First-principles data

## Ca4H3F5 (P-43m)
GGA-PBEsol results
average high-frequency dielectric constant: 2.774
directionally averaged linear coefficient of thermal expansion (CTE) at 300 K: 17.27 ppm/°C
Gruneisen gamma at 300 K: 1.589
molar heat capacity at constant pressure and 300 K: 224.2 J/(mol K)
standard entropy at 298.15 K: 228.4 J/(mol K)
isotropically averaged refractive index n(λ → ∞): 1.665